DFT results

Compound; Symmetry; Functional; Result
TaRb3Se3Te; Cmc2_1, No. 36; PBEsol; "cell volume 1177 Å³; number of atoms in the cell 32"
MoTaSe3Te; P3m1, No. 156; rev-vdW-DF2; unit cell volume (Z = 1) 134.9 Å³
ordered Mo2As2.5P0.5; Cm, No. 8; PET-OMat-S (machine-learned potential); "cell volume V (20 atoms) 343.1 Å³; volume per atom 17.16 Å³"
Zr2SrBaO6; Amm2, No. 38; PBE; "cell volume 297.8 Å³; number of formula units Z 2; volume per atom 14.89 Å³"
Ni5Ge; C2/m; r2SCAN; "unit cell volume 130.4 Å³; number of atoms in the cell 12; volume per atom 10.87 Å³"
La6As2PF6; P-31m, No. 162; r2SCAN; unit cell volume (15 atoms) 321.4 Å³
CuKTe2; I4/mmm, No. 139; r2SCAN+rVV10; "volume of the unit cell 459.0 Å³; number of formula units Z 4"
COSe; R3m, No. 160; LDA; "volume of the conventional unit cell (hexagonal axes) 179.0 Å³; number of atoms in the cell 9"
Al3NiY; Pnma, No. 62; PET-OMAD-S (machine-learned potential); "cell volume 341.9 Å³; number of atoms in the cell 20; volume per atom 17.10 Å³"
Bi4Pt4Y3La; Cm, No. 8; PBEsol; unit-cell volume (24 atoms) 602.8 Å³
GaOs3Co; Cm, No. 8; optPBE-vdW; "volume of the unit cell 138.1 Å³; number of formula units Z 2"
ordered Ga0.2Al0.8As; P3m1, No. 156; r2SCAN+rVV10; "unit-cell volume (10 atoms) 226.8 Å³; volume per atom 22.68 Å³"
H3SBr; R3m, No. 160; PET-OMat-S+D3(BJ) (machine-learned potential); "unit cell volume (hexagonal axes) 227.5 Å³; number of formula units Z 3; volume per atom 15.17 Å³"
Pb2HfTiO6; P4mm; PBEsol; "unit cell volume 132.9 Å³; number of formula units Z 1"
AlZr2C MAX phase; P6_3/mmc, No. 194; BLYP; conventional cell volume (Z = 2) 144.6 Å³
CoNi2Si6; P-3m1; r2SCAN; "conventional cell volume 114.4 Å³; number of atoms in the cell 9"